{"compound": "TaNiSi", "space_group": "P-62m", "method": "DFT-r2SCAN", "mass density [g/cm^3]": 11.12, "energy relative to the most stable decomposition products [meV per atom]": 103, "cohesive energy E_c [eV/atom]": 6.37, "density of states at the Fermi level [per eV per atom]": 0.72}
{"compound": "MgFeS2", "space_group": "P4/mmm", "method": "DFT-r2SCAN", "computed smallest direct gap [eV]": 0.23}